{"formula": "K2UTcO6", "sg": "Fm-3m", "xc": "r2SCAN+U", "cell volume (40 atoms) [Å³]": 550.0}
{"formula": "Li2MgTi3O8", "sg": "R-3m", "xc": "r2SCAN", "cell volume (hexagonal axes, 42 atoms) [Å³]": 441.8}
{"formula": "MgZnO2", "sg": "P3m1", "xc": "MACE-MPA-0+D3(BJ) (machine-learned potential)", "unit cell volume [Å³]": 47.92, "number of atoms in the cell": 4, "volume per atom [Å³]": 11.98}
{"formula": "CoRhAl2", "sg": "P4/mmm", "xc": "PET-OMat-S (machine-learned potential)", "unit-cell volume [Å³]": 50.61, "number of formula units Z": 1, "volume per atom [Å³]": 12.65}
{"formula": "Li2C2O4", "sg": "P21/c", "xc": "r2SCAN", "unit cell volume (16 atoms) [Å³]": 153.8}
{"formula": "La4PtSe3", "sg": "Cmmm", "xc": "r2SCAN+rVV10", "unit cell volume (16 atoms) [Å³]": 452.0}
{"formula": "NbZrN", "sg": "P4/nmm", "xc": "HSE06", "cell volume (Z = 2) [Å³]": 88.00}
{"formula": "Rh3Au2Al4", "sg": "I4/mmm", "xc": "r2SCAN", "volume of the unit cell (Z = 2) [Å³]": 257.8}